First-principles data

formula, symmetry, system, functional, remark, result
C54 TiSi2, Fddd, +2.4% uniaxial strain along [100], r²SCAN, -, longest distance from Si to its first shell of neighbours 2.832 Å; mean transverse strain -0.288 %
Ta-Ni compound Ta2Ni5, Ibam, (100) surface, r²SCAN, -, adsorption energy of whole CH4 in r2SCAN -0.10 eV
CsCa2Br5, Immm, -, r²SCAN, -, r2SCAN gap without the coupling 4.44 eV
Zr-Ru-Al compound ZrRu5Al4, P4/mmm, -, r²SCAN, -, wavelength (dip in reflectance) 650 nm; reflectance (dip in reflectance) 37 %
cubic SrCl2, -, -, SCAN, without LO-TO splitting, highest zone-center phonon frequency 191 cm-1
MgNi2In2, P21/m, -, r²SCAN, -, states at the Fermi level per eV per atom of its element (Ni 3d) 0.71; states at the Fermi level per eV per atom of its element (In 5s) 0.064; states at the Fermi level per eV per atom of its element (In 5p) 0.45
KIrTeO6, Imma, -, r2SCAN shifted to the HSE06 gap, -, calculated onset above band gap 0.20 eV; onset of direct absorption at 10 per μm 1.87 eV; efficiency of an ideal solar cell 0.5 μm thick by direct absorption 25.9 %
ErPtIn, P-62m, -, r²SCAN, -, absorption of a small sphere in water (400 to 700 nm) 16 μm²/μm³; absorption of a small sphere in water (700 to 1350 nm) 7.5 μm²/μm³
Ca2CdO3, P-3m1, -, MACE-MPA-0 (machine-learned potential), -, formation energy -2.5 eV/atom
Cs2GeSe3, C2/m, -, r2SCAN and r2SCAN+rVV10, -, static dielectric constant 7
SrTeS2, C2/c, -, r2SCAN+rVV10, -, calculated least direct gap with spin-orbit coupling 0.98 eV
HgPdP2O7, C2/c, -, HSE06, -, calculated least direct gap 3.53 eV
Ba3Ni4In4, I-43m, -, r²SCAN, -, interband ε2 (0.5 eV) 60; interband ε2 (0.75 eV) 37; interband ε2 (1 eV) 20; interband ε2 (1.25 eV) 27; interband ε2 (1.5 eV) 21; interband ε2 (2 eV) 16
cerium nickel ruthenium boride (CeNiRu2B2), Cmmm, -, r²SCAN, -, volume 12 Å³/atom
Zn-Ga-Al compound ZnGa8Al2, P4/mmm, -, r²SCAN, -, unscreened plasma energy of free electrons 8.93 eV; least unscreened plasma energy over polarisations 7.94 eV; lowest plasmon 13.87 eV; plasmonic quality −ε1/ε2 at 633 nm 3.1; sunlight absorbed by an opaque piece 7 %; daylight through a 10 nm film 9 %
copper indium gallium telluride (Cu2InGaTe4), I-4, -, r2SCAN+rVV10, -, density 6.02 g/cm³; energy above competing phases 4 meV/atom; cohesive energy 3.30 eV/atom